orthorhombic MnPd2 in Pnma, No. 62, (001) surface, Pd-terminated, with Mn beneath / r²SCAN / tensile surface stress averaged over directions 1.0 N/m
interface of MgS1−xSex (x = 0.5) with MgS1−xSex (x = 0.75), coherently strained to (001)-oriented GaAs / HSE06 + SOC / electron barrier from the first layer into the second -0.048 eV / hole barrier from the first layer into the second -0.184 eV / calculated first layer's gap 3.804 eV / calculated second layer's gap 3.572 eV
monoclinic Cd2HgZn2S5 in Cm, No. 8 / r2SCAN+D3(BJ)-ATM / formation energy -0.79 eV/atom
triclinic PbHg3CdZn4Sn3O16 in P1, No. 1 / HSE06 / complexity factor of the electrons in HSE06 1 / electron mass in HSE06, in the lightest direction 0.20 mₑ / electron mass in HSE06, in the heaviest direction 0.22 mₑ / least vertical distance from the electrons' band to the next, near its edge, in HSE06 2.72 eV / assured complexity factor of the electrons in HSE06 1 / assured density-of-states mass of the electrons in HSE06 0.20 mₑ
tetragonal MgNiP in P4/nmm, No. 129, point defect Ca_Mg, 1 of 16 replaced / rev-vdW-DF2 / density of states within about 0.4 eV of the Fermi level 0.554 states/eV per atom
orthorhombic Mg3Ta2O8 in Cmce, No. 64, temperature: 300 K / r²SCAN / frequency below which heat is carried (50%) 58 cm-1 / frequency below which heat is carried (90%) 141 cm-1
CdI2-type NiO2, p-type conduction / r2SCAN+U + SOC (remark: The undoped crystal's own electrons and holes change the coefficient by 10 μV/K or more up to 10¹⁸ per cm³ at 900 K, and the second set's often at heavier doping and lower temperature too. Those values hang on the gap, and on giving electrons and holes the same relaxation time. HSE06 gives these bands a gap of 2.48 eV) / Seebeck coefficient at 300 K (doping 1e+18 per cm³) 777 μV/K / Seebeck coefficient at 300 K (doping 1e+19 per cm³) 579 μV/K / Seebeck coefficient at 300 K (doping 1e+20 per cm³) 381 μV/K / Seebeck coefficient at 300 K (doping 1e+21 per cm³) 186 μV/K
tetragonal Mg2AuGa8 in P4/mmm, No. 123 / r²SCAN / volume 18.2 Å³/atom